Simulation summary

When Ru3GaAl2 in No. 65 is calculated with r2SCAN meta-GGA, the average Bader charge of Ru is -1.54 e, the average Bader charge of Ga is 0.48 e and the average Bader charge of Al is 2.07 e.

We ran r²SCAN+U on wolframite-type NiMoO4 in P2/c and found that its ⟨γ⟩_Wulff is 0.81 J/m2, its relative area of the most exposed facet family in the Wulff construction is 26 %, its Wulff shape flatness is 1.17, its elongation of the equilibrium crystal habit is 1.19, its Wulff crystal sphericity is 0.92 and its formation energy at a particle size of 5 nm is -1.673 eV atom⁻¹.

We ran r2SCAN meta-GGA on SnWO4 in No. 13 and found that its W–O nearest-neighbor distance is 1.75 Å and its Sn–O nearest-neighbor distance is 2.19 Å.

We ran r2SCAN meta-GGA on Ba4AgIn in P4/mmm and found that its bare Drude plasma energy is 2.39 eV, its lowest unscreened intraband plasma energy over electric-field directions is 1.14 eV, its lowest plasmon energy is 7.93 eV, its plasmonic quality factor −ε1/ε2 at 633 nm is 0.44, its solar absorptance αs (opaque) is 47 % and its luminous transmittance of a 10 nm thick film is 49 %.

We ran r2SCAN meta-GGA on Nb2FeB2 in Immm and found that its ⟨ε2^inter⟩ (800–2500 nm) is 38.

We ran r²SCAN+U on Cr2(PO4)Br in No. 14 and found that its magnetization M is 0.00 Bohr magnetons per atom.

We ran r2SCAN meta-GGA on LaPd2Al in No. 194 and found that its wavelength at the reflectance minimum is 490 nm and its dip reflectivity R_dip is 35 %.

We ran r2SCAN meta-GGA on ordered Na0.5Li0.5Te0.5S1.5 in No. 11 and found that its electron effective mass along [010] is 0.15 m_0, its effective electron mass at 5° to the c direction is 0.74 m_0 and its me* at 5° from the (100) plane normal is 1.1 m_0.

We ran the study of doping limits (r²SCAN, against HSE06's band edges) on Sr3In2P4 in No. 58 and found that its n-type Fermi-level limit below EC is -0.49 eV and its p-type Fermi-level pinning energy above the valence-band maximum is -0.19 eV.

We ran HSE06 hybrid DFT on the (100) surface of ordered Mg0.5Zn0.5Se in No. 31 (10.2 Å thick layer) and found that its E_surf is 0.42 J/m2.

We ran r²SCAN+rVV10 on ZrSnO3 in No. 148 (absolute temperature 300 K) and found that its frequency at 50% cumulative lattice thermal conductivity for 100 nm grains is 61 cm-1 and its frequency at 90% cumulative lattice thermal conductivity for 100 nm grains is 164 cm-1.

When NaErO2 in No. 15 is calculated with r2SCAN meta-GGA (remark: without LO-TO splitting), the highest-frequency Γ mode without LO–TO splitting is 567 cm-1.